[r2SCAN+rVV10] CuC8H16S4I in I4: electron band mass = 1.70 m₀
[r2SCAN+rVV10] AlPSe4 in No. 15: electron band mass = 0.82 m₀
[DFT (r2SCAN)] NaAlH3BP2O10 in No. 15: electron band mass = 0.51 m₀
[r2SCAN+rVV10] MnThTe3 in No. 63: electron band mass = 1.00 m₀
[DFT (r2SCAN)] CaFeOS in Cmc21 (remark: doubtful): electron band mass = 3.05 m₀
[rev-vdW-DF2] LaFCl2 in No. 160, under an applied pressure of 4 GPa (remark: doubtful: two programs disagree under rev-vdW-DF2): electron band mass = 1.11 m₀
[vdW-DF-C09] YLuLa2O6 in No. 164: electron band mass = 0.47 m₀
[DFT (r2SCAN)] BaMgS2 in No. 59: electron band mass = 0.49 m₀
[DFT (r2SCAN)] Mg3Nb2O8 in No. 64: electron band mass = 3.40 m₀
[r2SCAN+U] MgTi2O4 in No. 1: electron band mass = 12.00 m₀
[OFR2] ordered Sc2Te0.5Se2.5 in No. 5 (remark: doubtful): electron band mass = 1.24 m₀
[hybrid DFT (HSE06)] CaAuF5 in No. 2 (remark: doubtful): electron band mass = 3.08 m₀
[r2SCAN+U] V6F13 in No. 2: electron band mass = 31.00 m₀
[DFT (r2SCAN)] InAl4As4Sb in No. 160, (0001) plane strained biaxially by -1% (remark: doubtful): electron band mass = 0.34 m₀
[PBEsol+D3(BJ)] Ag6AsPS6 in No. 146 (remark: doubtful: it relaxed to a cell whose proportions differ from the given one's by over 8%): electron band mass = 0.73 m₀
[r2SCAN+U+rVV10] K3InV2Cl9 in No. 164: electron band mass = 4.40 m₀
[r2SCAN+D3(BJ)] C4H3Cl2NS in No. 14: electron band mass = 2.06 m₀
[r2SCAN+U] CoAuO2 in No. 166: electron band mass = 0.79 m₀
[rMS-RPBEl] CaMg5Se6 in No. 8: electron band mass = 0.24 m₀
[r2SCAN+rVV10] Tl2CeMgSe4 in No. 10: electron band mass = 32.00 m₀
[GFN1-xTB (tight binding)] Ge5C3 in No. 121: electron band mass = 0.14 m₀
[r2SCAN+rVV10] CaBrCl in No. 156: electron band mass = 0.95 m₀
[r2SCAN+rVV10] C10H12N2O2S in No. 2: electron band mass = 5.60 m₀
[DFT (r2SCAN)] ordered Mg0.6Hg0.4Se in No. 119, (001) plane strained biaxially by +1.5%: electron band mass = 0.14 m₀
[LAK] Al3NP2 in No. 115: electron band mass = 0.30 m₀
[DFT (r2SCAN)] Ca2BiTaO6 in No. 148: electron band mass = 0.94 m₀
[DFT (r2SCAN)] KTl2GaF6 in Fm-3m: electron band mass = 0.53 m₀
[r2SCAN+rVV10] CsLiTlCl3 in No. 11: electron band mass = 1.00 m₀
[DFT (r2SCAN)] Li2SnN2 in No. 164: electron band mass = 0.28 m₀
[DFT-PBEsol] BaAgO4 in No. 2 (remark: doubtful: it relaxed to a cell whose proportions differ from the given one's by over 8%): electron band mass = 1.57 m₀
[DFT (r2SCAN)] TiO2-II in No. 60: electron band mass = 3.20 m₀ [experimental value: TiO2 (anatase, I41/amd): electron mass = 1 m_e (single crystal)]
[r2SCAN+rVV10] Hg3Ta2(SO4)F10 in No. 43: electron band mass = 0.95 m₀